DFT results

At the r2SCAN level, SrGa2S4 (strontium thiogallate) in No. 66 (calculated at 300 K) shows an intragranular κ_lat along the a axis (grain size 100 nm) of 4.6 W/m·K, a phonon thermal conductivity in the b direction inside one 100 nm grain of 1.7 W/m·K and a single-grain lattice thermal conductivity κ_l (c axis, 100 nm grain) of 1.6 W/m·K.
At the r2SCAN level, KGdPdO3 in No. 12 (calculated at 300 K) shows an intragranular κ_lat along the a axis (grain size 100 nm) of 3.2 W/m·K, a phonon thermal conductivity in the b direction inside one 100 nm grain of 3.4 W/m·K and a single-grain lattice thermal conductivity κ_l (c axis, 100 nm grain) of 1.1 W/m·K.
At the r2SCAN level, Ca2P2Se6 in P21/c (at 600 K) shows an intragranular κ_lat along the a axis (grain size 100 nm) of 0.50 W/m·K, a phonon thermal conductivity in the b direction inside one 100 nm grain of 0.54 W/m·K and a single-grain lattice thermal conductivity κ_l (c axis, 100 nm grain) of 0.50 W/m·K.
At the r2SCAN level, La2Ti2O7 (lanthanum dititanate) in No. 12 (calculated at 300 K) shows an intragranular κ_lat along the a axis (grain size 100 nm) of 4.2 W/m·K, a phonon thermal conductivity in the b direction inside one 100 nm grain of 2.1 W/m·K and a single-grain lattice thermal conductivity κ_l (c axis, 100 nm grain) of 2.7 W/m·K.